Computed values

When ReTc5Sn2As12 (space group Cmc2_1) is calculated with hybrid DFT (HSE06), the theoretical band gap is 1.06 eV.

When ZrSi2-type LuGe2 is calculated with r2SCAN, from the optical spectrum, the plasma energy of the free electrons is 5.78 eV.

When Co3Ga (space group Fm-3m) is calculated with DFT (r2SCAN), the largest atomic moment is 2.12 μB, the magnetisation is 1.28 T, the size of the spin polarisation at Fermi level is 61 % and the lead of parallel spins over the best other order is 73.5 meV per magnetic atom.

We ran DFT (r2SCAN) on rock salt niobium(IV) carbide (+1.6% biaxial strain in the (111) plane) and found that its lowest optical phonon at the zone centre (negative if imaginary) is 485.6 cm⁻¹.